DFT results

formula & method & remark & theoretical E_Tauc [eV] & n(633 nm) \\
\hline
a-Si–Al–B–O (17.5 at.% Si, 12 at.% Al, 6.9 at.% B and 63.5 at.% O) & r2SCAN with HSE06's shift & a learned potential made the glass & 6.930 & 1.522 \\